Task: estimate the r²SCAN result for Ho2Al (space group Pnma).
Answer: volume 26 Å³/atom

Task: estimate the r²SCAN result for MgSiF6 (space group R-3).
Answer: volume 11 Å³/atom

Task: estimate the r²SCAN+D3(BJ)-ATM result for Mo3Se4Te4W (space group No. 8).
Answer: volume 23 Å³/atom

Q: What does r²SCAN give for La3NiZn (space group No. 12)?
A: The volume is 26 Å³/atom.

Task: estimate the r²SCAN+U result for CaO20Ti11 (space group No. 2).
Answer: volume 11 Å³/atom

Q: What does r²SCAN+rVV10 give for As2CaCdSr (space group No. 36)?
A: The volume is 26 Å³/atom.

Task: estimate the r²SCAN result for NbMnB2 (space group Pnma).
Answer: volume 10 Å³/atom

Task: estimate the r²SCAN result for Al2Pt3ZnZr3 (space group No. 38).
Answer: volume 18 Å³/atom

Task: estimate the r²SCAN result for LaO2Pd (space group No. 140) (treated as non-magnetic).
Answer: volume 15 Å³/atom

Q: What does r²SCAN give for Al4FeY (space group No. 11)?
A: The volume is 17 Å³/atom.

Q: What does r²SCAN give for LuMn2Ru2ScSi4 (space group No. 21)?
A: The volume is 16 Å³/atom.

Task: estimate the r²SCAN-L result for CaSe (space group No. 216).
Answer: volume 35 Å³/atom

Q: What does r²SCAN give for NaBa4AuC2O10 (space group I-42m) (at 12 GPa)?
A: The volume is 13 Å³/atom.

Q: What does r²SCAN give for BBa2GePd6 (space group No. 166)?
A: The volume is 19 Å³/atom.

Task: estimate the HSE06 result for SrCu4Ge3 (space group P4/mmm).
Answer: volume 17 Å³/atom

Task: estimate the r²SCAN result for PdAu2Zn5 (space group I4/mmm).
Answer: volume 15 Å³/atom